We ran r2SCAN meta-GGA on Cu3B7O13Br [F-43c, no. 219] and found that its average on-site harmonic force constant for copper is 171 N/m, its average on-site harmonic force constant for boron is 529 N/m, its average on-site harmonic force constant for oxygen is 433 N/m and its average on-site harmonic force constant for bromine is 45 N/m.
We ran r2SCAN meta-GGA on Ni3B [Pnma] and found that its average on-site harmonic force constant for nickel is 184 N/m and its average on-site harmonic force constant for boron is 173 N/m.
When Sn2MgLa [I-42m, no. 121] is calculated with r2SCAN meta-GGA, the average on-site harmonic force constant for lanthanum is 98 N/m, the average on-site harmonic force constant for magnesium is 40 N/m and the average on-site harmonic force constant for tin is 75 N/m.
We ran r2SCAN+U on NiMgP2O7 [C2, no. 5] and found that its average on-site harmonic force constant for magnesium is 145 N/m, its average on-site harmonic force constant for nickel is 174 N/m, its average on-site harmonic force constant for phosphorus is 1022 N/m and its average on-site harmonic force constant for oxygen is 376 N/m.
When Ag3SbS4 [Pmn21] is calculated with r2SCAN meta-GGA, the average on-site harmonic force constant for silver is 42 N/m, the average on-site harmonic force constant for antimony is 255 N/m and the average on-site harmonic force constant for sulfur is 115 N/m.
When AgBiO2 [P21/m] is calculated with r2SCAN+rVV10, the average on-site harmonic force constant for silver is 150 N/m, the average on-site harmonic force constant for bismuth is 199 N/m and the average on-site harmonic force constant for oxygen is 152 N/m.
We ran r2SCAN+U on Nb3TiO6 [R-3, no. 148] and found that its average on-site harmonic force constant for titanium is 309 N/m, its average on-site harmonic force constant for niobium is 393 N/m and its average on-site harmonic force constant for oxygen is 204 N/m.
We ran r2SCAN meta-GGA on SnCuHf [P63mc, no. 186] and found that its average on-site harmonic force constant for hafnium is 136 N/m, its average on-site harmonic force constant for copper is 85 N/m and its average on-site harmonic force constant for tin is 162 N/m.